formula & space group & method & result \\
\hline
Bi$_6$ZrO$_{16}$P$_2$ & C2 & r2SCAN meta-GGA & unit cell volume 714.5 Å³; number of formula units Z 2; volume per atom 14.29 Å³ \\
Ba$_2$LiNaAs$_2$ & P$\bar{6}$2m & PET-OMat-S (machine-learned potential) & volume of the conventional unit cell (18 atoms) 532.0 Å³ \\
Ru$_2$Nb$_3$Ta$_3$ & I4mm & r2SCAN meta-GGA & volume of the unit cell 269.5 Å³; number of formula units Z 2; volume per atom 16.85 Å³ \\
TiZrSi$_4$ & Amm2 & DFT (PBEsol) & unit-cell volume 181.9 Å³; number of formula units Z 2 \\